crystal, space group, functional, lowest optical phonon at the zone centre (negative if imaginary) [cm⁻¹], mean lattice thermal conductivity at 300 K [W/(m K)], lattice thermal conductivity across the c axis at 300 K [W/(m K)], lattice thermal conductivity along the c axis at 300 K [W/(m K)], mean lattice thermal conductivity at 300 K with a single isotope of each element [W/(m K)]
tetragonal Al5 N6 Sc1, P-4m2, PET-OMat-S (machine-learned potential), 127.1, 102.8, 128.5, 51.48, 102.9